* C₁₄H₁₃N₃O₃ (space group Cc, No. 9): r2SCAN+rVV10 electron density-of-states effective mass 7.8 m_e, conduction-band effective DOS at 300 K 5.5e+20 per cm³, energy separation to the next conduction band 0.00 eV, effective mass (holes) 9.9 m_e, mdh* 9.0 m_e, effective density of states in the valence band at 300 K 6.8e+20 per cm³
* C₁₈H₁₇N₃O₂ (space group P1̄, No. 2): r2SCAN+rVV10 electron density-of-states effective mass 19 m_e, conduction-band effective DOS at 300 K 2.1e+21 per cm³, energy separation to the next conduction band 0.00 eV, effective mass (holes) 27 m_e, mdh* 12 m_e, effective density of states in the valence band at 300 K 1e+21 per cm³
* C₄H₈CuO₆ (space group P1̄, No. 2): r2SCAN+rVV10 electron density-of-states effective mass 19 m_e, conduction-band effective DOS at 300 K 2.1e+21 per cm³, separation between the lowest conduction band and the next one of the same spin 0.00 eV, effective mass (holes) 35 m_e, mdh* 19 m_e, effective density of states in the valence band at 300 K 2.2e+21 per cm³
* Rb3Sr2TaO6 (space group C2/m): r2SCAN meta-GGA electron density-of-states effective mass 0.67 m_e, conduction-band effective DOS at 300 K 1.4e+19 per cm³, energy separation to the next conduction band 1.02 eV, effective mass (holes) 4.9 m_e, mdh* 13 m_e, effective density of states in the valence band at 300 K 1.2e+21 per cm³
* KSrAsCl6 (space group P312): r2SCAN+rVV10 electron density-of-states effective mass 3.0 m_e, conduction-band effective DOS at 300 K 1.3e+20 per cm³, energy separation to the next conduction band 0.13 eV, effective mass (holes) 4.9 m_e, mdh* 4.4 m_e, effective density of states in the valence band at 300 K 2.3e+20 per cm³
* C₂H₆N₆ (space group P2₁/c, No. 14): r2SCAN+rVV10 electron density-of-states effective mass 18 m_e, conduction-band effective DOS at 300 K 1.9e+21 per cm³, energy separation to the next conduction band 0.00 eV, effective mass (holes) 10 m_e, mdh* 15 m_e, effective density of states in the valence band at 300 K 1.5e+21 per cm³
* ordered W₀.₅Mo₀.₅Se₂ (space group P3̄m1, No. 164): r2SCAN+rVV10 electron density-of-states effective mass 2.2 m_e, conduction-band effective DOS at 300 K 8.4e+19 per cm³, energy separation to the next conduction band 0.15 eV, effective mass (holes) 1.2 m_e, mdh* 1.0 m_e, effective density of states in the valence band at 300 K 2.5e+19 per cm³
* Sr₂PuNbO₆ (space group C2/m, No. 12): r2SCAN meta-GGA electron density-of-states effective mass 0.78 m_e, conduction-band effective DOS at 300 K 1.7e+19 per cm³, separation between the lowest conduction band and the next one of the same spin 0.23 eV, energy distance to the bottom of the conduction band of opposite spin 0.33 eV, effective mass (holes) 9.1 m_e, mdh* 7.0 m_e
* AcCdSbO (space group P4/nmm, No. 129): r2SCAN meta-GGA electron density-of-states effective mass 0.32 m_e, conduction-band effective DOS at 300 K 4.5e+18 per cm³, energy separation to the next conduction band 0.67 eV, effective mass (holes) 0.35 m_e, mdh* 1.5 m_e, effective density of states in the valence band at 300 K 4.6e+19 per cm³
* PmOI (space group P4/nmm, No. 129): r2SCAN+rVV10 electron density-of-states effective mass 4.6 m_e, conduction-band effective DOS at 300 K 2.5e+20 per cm³, energy separation to the next conduction band 0.00 eV, effective mass (holes) 0.84 m_e, mdh* 4.1 m_e, effective density of states in the valence band at 300 K 2.1e+20 per cm³
* YF₃ (space group P3̄c1, No. 165): r2SCAN meta-GGA electron density-of-states effective mass 15 m_e, conduction-band effective DOS at 300 K 1.5e+21 per cm³, energy separation to the next conduction band 0.00 eV, effective mass (holes) 4.1 m_e, mdh* 3.9 m_e, effective density of states in the valence band at 300 K 1.9e+20 per cm³
* KCd₄AsP₂ (space group R3̄m, No. 166): r2SCAN+rVV10 electron density-of-states effective mass 0.065 m_e, conduction-band effective DOS at 300 K 4.1e+17 per cm³, energy separation to the next conduction band 0.68 eV, effective mass (holes) 0.49 m_e, mdh* 0.97 m_e, effective density of states in the valence band at 300 K 2.4e+19 per cm³
* HfZrCo₂Sb₂ (space group Pm, No. 6): r2SCAN meta-GGA electron density-of-states effective mass 3.8 m_e, conduction-band effective DOS at 300 K 1.8e+20 per cm³, energy separation to the next conduction band 0.00 eV, effective mass (holes) 1.4 m_e, mdh* 4.1 m_e, effective density of states in the valence band at 300 K 2.1e+20 per cm³
* C₇H₇NO₃ (space group P1̄, No. 2): r2SCAN+rVV10 electron density-of-states effective mass 4.0 m_e, conduction-band effective DOS at 300 K 2e+20 per cm³, energy separation to the next conduction band 0.24 eV, effective mass (holes) 14 m_e, mdh* 13 m_e, effective density of states in the valence band at 300 K 1.2e+21 per cm³
* Li₃TlMg₄F₁₂ (space group Im3̄, No. 204): r2SCAN meta-GGA electron density-of-states effective mass 4.3 m_e, conduction-band effective DOS at 300 K 2.3e+20 per cm³, energy separation to the next conduction band 0.69 eV, effective mass (holes) 3.5 m_e, mdh* 4.9 m_e, effective density of states in the valence band at 300 K 2.7e+20 per cm³
* C13H22O2 (space group Cc): r2SCAN+rVV10 electron density-of-states effective mass 7.4 m_e, conduction-band effective DOS at 300 K 5e+20 per cm³, energy separation to the next conduction band 0.00 eV, effective mass (holes) 5.8 m_e, mdh* 5.3 m_e, effective density of states in the valence band at 300 K 3e+20 per cm³
* NaNi₄(PO₄)₃ (space group Pnnm, No. 58): r2SCAN+U electron density-of-states effective mass 4.9 m_e, conduction-band effective DOS at 300 K 2.7e+20 per cm³, separation between the lowest conduction band and the next one of the same spin 0.00 eV, energy distance to the bottom of the conduction band of opposite spin 0.37 eV, effective mass (holes) 2.6 m_e, mdh* 3.6 m_e
* Ba₂HoInSe₅ (space group Cmc2₁, No. 36): r2SCAN+rVV10 electron density-of-states effective mass 0.28 m_e, conduction-band effective DOS at 300 K 3.7e+18 per cm³, energy separation to the next conduction band 0.50 eV, effective mass (holes) 1.0 m_e, mdh* 1.3 m_e, effective density of states in the valence band at 300 K 3.6e+19 per cm³
* Nd(BF₄)₃ (space group P6₃/m, No. 176): r2SCAN meta-GGA electron density-of-states effective mass 6.3 m_e, conduction-band effective DOS at 300 K 3.9e+20 per cm³, energy separation to the next conduction band 0.00 eV, splitting of the top two valence bands 0.00 eV
* Ca₂PtO₄ (space group Pbam, No. 55): r2SCAN meta-GGA electron density-of-states effective mass 3.4 m_e, conduction-band effective DOS at 300 K 1.5e+20 per cm³, energy separation to the next conduction band 0.00 eV, effective mass (holes) 2.1 m_e, mdh* 2.7 m_e, effective density of states in the valence band at 300 K 1.1e+20 per cm³
* LiBrO₄·3H₂O (space group P6₃mc, No. 186): r2SCAN+rVV10 electron density-of-states effective mass 0.90 m_e, conduction-band effective DOS at 300 K 2.1e+19 per cm³, energy separation to the next conduction band 0.80 eV, effective mass (holes) 4.1 m_e, mdh* 10 m_e, effective density of states in the valence band at 300 K 8.2e+20 per cm³
* Mg(HF)₂(AsF₆)₂ (space group P1̄, No. 2): r2SCAN+rVV10 electron density-of-states effective mass 0.95 m_e, conduction-band effective DOS at 300 K 2.3e+19 per cm³, energy separation to the next conduction band 0.91 eV, mdh* 31 m_e, effective density of states in the valence band at 300 K 4.3e+21 per cm³, splitting of the top two valence bands 0.00 eV
* Na₂LiAlH₆ (space group R3̄, No. 148): r2SCAN meta-GGA electron density-of-states effective mass 0.82 m_e, conduction-band effective DOS at 300 K 1.9e+19 per cm³, energy separation to the next conduction band 1.39 eV, effective mass (holes) 0.94 m_e, mdh* 2.4 m_e, effective density of states in the valence band at 300 K 9.6e+19 per cm³
* KLa2NbO6 (space group C2/m): r2SCAN meta-GGA electron density-of-states effective mass 4.3 m_e, conduction-band effective DOS at 300 K 2.2e+20 per cm³, energy separation to the next conduction band 0.15 eV, effective mass (holes) 6.2 m_e, mdh* 13 m_e, effective density of states in the valence band at 300 K 1.1e+21 per cm³
* Cs₂LiFe(CN)₆ (space group Fm3̄m, No. 225): r2SCAN meta-GGA electron density-of-states effective mass 1.8 m_e, conduction-band effective DOS at 300 K 6.1e+19 per cm³, separation between the lowest conduction band and the next one of the same spin 3.60 eV, energy distance to the bottom of the conduction band of opposite spin 3.36 eV, effective mass (holes) 5.6 m_e, mdh* 5.4 m_e
* VPO₄ (space group P6₃mc, No. 186): r2SCAN+U electron density-of-states effective mass 4.6 m_e, conduction-band effective DOS at 300 K 2.5e+20 per cm³, separation between the lowest conduction band and the next one of the same spin 0.00 eV, effective mass (holes) 3.6 m_e, mdh* 3.7 m_e, effective density of states in the valence band at 300 K 1.8e+20 per cm³
* AgFe(SeO₃)₂ (space group Pna2₁, No. 33): r2SCAN+U electron density-of-states effective mass 13 m_e, conduction-band effective DOS at 300 K 1.1e+21 per cm³, separation between the lowest conduction band and the next one of the same spin 0.00 eV, effective mass (holes) 3.9 m_e, mdh* 5.0 m_e, effective density of states in the valence band at 300 K 2.8e+20 per cm³
* NaAlSi3O8 (space group Pc): r2SCAN meta-GGA electron density-of-states effective mass 0.50 m_e, conduction-band effective DOS at 300 K 8.9e+18 per cm³, energy separation to the next conduction band 2.07 eV, effective mass (holes) 9.7 m_e, mdh* 9.3 m_e, effective density of states in the valence band at 300 K 7.1e+20 per cm³
* Ga₂HfBr₆ (space group P3̄1m, No. 162): r2SCAN+rVV10 electron density-of-states effective mass 8.7 m_e, conduction-band effective DOS at 300 K 6.5e+20 per cm³, energy separation to the next conduction band 0.00 eV, effective mass (holes) 0.57 m_e, mdh* 0.69 m_e, effective density of states in the valence band at 300 K 1.4e+19 per cm³
* RbBaScSi₃O₉ (space group P2₁/c, No. 14): r2SCAN meta-GGA electron density-of-states effective mass 0.53 m_e, conduction-band effective DOS at 300 K 9.7e+18 per cm³, energy separation to the next conduction band 0.34 eV, effective mass (holes) 13 m_e, mdh* 18 m_e, effective density of states in the valence band at 300 K 1.9e+21 per cm³
* RbKSbF₅ (space group Cmcm, No. 63): r2SCAN+rVV10 electron density-of-states effective mass 2.0 m_e, conduction-band effective DOS at 300 K 6.9e+19 per cm³, energy separation to the next conduction band 0.17 eV, effective mass (holes) 11 m_e, mdh* 13 m_e, effective density of states in the valence band at 300 K 1.1e+21 per cm³
* C34H42Si4 (space group P-1): r2SCAN+rVV10 electron density-of-states effective mass 2.8 m_e, conduction-band effective DOS at 300 K 1.2e+20 per cm³, energy separation to the next conduction band 1.34 eV, effective mass (holes) 6.0 m_e, mdh* 4.5 m_e, effective density of states in the valence band at 300 K 2.4e+20 per cm³